* MgPd4Pt4 (space group #139): EAM (force field) volume of the conventional unit cell 273.6 Å³, number of atoms in the cell 18